Calculated properties

## SnS2 (R-3m), electrons
HSE06 + SOC results
maximum S²σ/τ at 300 K: 15 ×10¹⁰ W/(m K² s)
maximum S²σ/τ at 600 K: 33 ×10¹⁰ W/(m K² s)
maximum S²σ/τ at 900 K: 52 ×10¹⁰ W/(m K² s)